Simulation summary

Task: estimate the DFT-r2SCAN result for La2Rh3IrGe4 in P-4m2, #115.
Answer: rigidity modulus 51.9 GPa, Young modulus 139 GPa, Poisson ratio 0.34, calculated density 9.54 g/cm3, bulk modulus under hydrostatic loading 145 GPa and universal anisotropy factor A_U 0.11

Q: What does PBEsol+DMFT give for Mo2V2C3 in R3m, #160 (at 4 GPa)?
A: The highest long-lived on-site d-electron moment in the paramagnetic (PM) phase is 0.193 μB, the maximum equal-time d-shell moment is 1.756 μB and the effective mass enhancement is 1.174.

Q: What does r2SCAN + spin-orbit coupling give for holes in ZrTe5 in Cmcm, #63 (remark: The undoped crystal's own electrons and holes change the coefficient by 10 μV/K or more up to 10¹⁹ per cm³ at 300 K, up to 10²⁰ at 600 K and up to 10²⁰ at 900 K, and the second set's often at heavier doping and lower temperature too. Those values, of which some even have their sign reversed, hang on the gap, and on giving electrons and holes the same relaxation time. r2SCAN usually makes a gap too narrow. HSE06 gives these bands a gap of 0.07 eV)?
A: The S (600 K, doping 1e+18 cm⁻³) is -48 uV/K and the S (600 K, doping 1e+20 cm⁻³) is 128 uV/K.

Q: What does DFT-r2SCAN give for CoPtAl2 in P4/mmm?
A: The density of states at the Fermi energy is 0.27 per eV per atom.

Task: estimate the DFT-r2SCAN result for Ir5ZnGa4 in P4/mmm, #123.
Answer: occupation n_5d per Ir atom 8.2, centre of gravity of the occupied Ir 5d states with respect to the Fermi energy -3.40 eV, occupation n_3d per Zn atom 10, centre of gravity of the occupied Zn 3d states with respect to the Fermi energy -7.35 eV, occupation n_4s per Ga atom 1.0 and centre of gravity of the occupied Ga 4s states with respect to the Fermi energy -8.63 eV

Q: What does r2SCAN+rVV10 give for PbGa4O8 in C2/m, #12?
A: The rigidity modulus is 63 GPa and the Young modulus is 167 GPa.

Task: estimate the DFT-HSE06 result for MgHgSe2 in C2/m, #12.
Answer: theoretical E_gap 1.76 eV

Task: estimate the DFT-r2SCAN result for SrAuSn2 in Cmcm, #63.
Answer: a 4.708 Å, b-axis lattice constant 20.29 Å, length of lattice vector c 4.637 Å, calculated density 7.827 g/cm3, average nearest-neighbor distance 2.930 Å and average bond length from Sn to its 3 closest atoms 2.799 Å